Computed values

[r²SCAN] Ta2Mn2NbNi (C2/m): conventional cell volume = 170.1 Å³, number of atoms in the cell = 12
[r2SCAN+D4] OH2SeCl2 (P1): conventional cell volume = 108.1 Å³, number of formula units Z = 1
[PBEsol] In3Te2S2 (C2/m): conventional cell volume (Z = 2) = 386.0 Å³
[PBEsol] Al2Cu (P-3m1): conventional cell volume (Z = 1) = 43.31 Å³, volume per atom = 14.44 Å³
[PET-OMAD-S (machine-learned potential)] Cd8Se4TeS3 (R3m): conventional cell volume (hexagonal axes, 48 atoms) = 1321 Å³, volume per atom = 27.51 Å³
[r²SCAN] rhombohedral antimony: conventional cell volume (hexagonal axes, 6 atoms) = 188.9 Å³
[r²SCAN] NaRbTa2S4 (P-3m1): conventional cell volume (8 atoms) = 154.2 Å³
[r²SCAN] Mg2HfTiN4 (Cm): conventional cell volume = 168.5 Å³, number of atoms in the cell = 16